DFT results

[r2SCAN+rVV10] C₆H₃N₂SBr (No. 2): heat of formation = 0.12 eV per atom
[r2SCAN+D4] Y₅ZrN₄F₄ (No. 166): heat of formation = -2.83 eV per atom
[r2SCAN+rVV10] Cs₂Hg₃Br₈ (No. 12): heat of formation = -1.00 eV per atom
[r2SCAN meta-GGA] V₄Mn₅Ga (No. 123): heat of formation = -0.25 eV per atom
[r2SCAN meta-GGA] Sc2Ni3Rh (R-3m): heat of formation = -0.57 eV per atom
[SCAN] chalcopyrite AgAlTe₂ (remark: doubtful: it includes the strain energy of another functional's geometry): heat of formation = -0.39 eV per atom
[rev-vdW-DF2] PtTeI₂ (No. 11): heat of formation = -0.39 eV per atom
[RPA@r2SCAN] rhombohedral LaCuO₃: heat of formation = -2.14 eV per atom